First-principles data

HSE06 predicts that Mg at the Zn position in ZnO (zinc oxide) (remark: shallow levels aren't counted) has an energetically favoured charge state throughout the gap of 0 e.